At the r²SCAN level, Cu₃TaTe₂Se₂ (Cmm2) shows a total spin moment of 0.00 μB/formula unit.
At the r²SCAN+U level, β-MnO₂ (P4₂/mnm) shows a magnetic moment of 0.00 μB/formula unit.
At the LDA+U level, Sr₂CrSnO₆ (Fm3̄m) (remark: doubtful: the smearing may have much effect on the result; another spin order may be lower) shows a net magnetic moment of 2.08 μB/formula unit.
According to PBE+U, CoNiSiO₄ (P2₁/c) has a magnetic moment of 0.00 μB/formula unit.
According to AM05, TiHf₂NbO₈ (C2/m) has a total magnetization of 0.25 μB per formula unit.
At the r²SCAN level, Lu₂ZrO₅ (Cmcm) shows a net moment of 0.00 μB/formula unit.
According to r²SCAN, NiFe₂O₄ (R3m) has a net magnetic moment of 5.00 μB per formula unit.
At the r²SCAN level, Ba3PtCd5 (C2) shows a magnetic moment per formula unit of 0.00 μB.
At the r²SCAN+U+rVV10 level, CsTiSnCl₆ (C2) shows a magnetic moment of 1.00 μB per formula unit.
According to PBEsol, Ba₂Pd₂Au (Cmce) has a total spin moment of 0.00 μB/formula unit.
At the r²SCAN+rVV10 level, Na₃CrO₄ (I4̄2m) (remark: the magnetic order is undecided) shows a total spin moment of 1.00 μB/formula unit.
According to r²SCAN+rVV10, NiC₂N₄H₂ (Pnnm) has a total spin moment of 2.00 μB per formula unit.
At the PBEsol+SOC level, NiZrO₃ (R3̄) (remark: other calculations of this phase find no net moment) shows a total magnetic moment per formula unit of 2.00 μB.
At the r²SCAN+U level, Ca2FeAlO5 (Pmc21) shows a net magnetic moment of 0.00 μB per formula unit.
According to r²SCAN, SrCaHf₂O₆ (P2₁/m) has a magnetic moment of 0.00 μB per formula unit.
According to r²SCAN, half-Heusler VRuSb has a net moment of 0.00 μB/formula unit.